- GeIn2Te4 [I-4]: revTPSS (remark: doubtful: it includes the strain energy of another functional's geometry) formation energy -0.13 eV per atom